Computed values

Bi2Sb2STe2Se3 (Pm) | PBE+D3(BJ) | unit cell volume: 287.5 Å³ | number of atoms in the cell: 10
Co1 K2 Pt2 S4 (C2/m, no. 12) | DFT-r2SCAN | unit cell volume: 418.7 Å³ | number of atoms in the cell: 18 | volume per atom: 23.26 Å³